Calculated properties

DFT-LDA gives tetragonal Y2MnZnC (P4/mmm, tetragonal) a calculated band gap of 0.00 eV.
vdW-DF3-opt2 predicts that tetragonal VTa3 (P4/mmm, tetragonal) has a calculated band gap of 0.00 eV.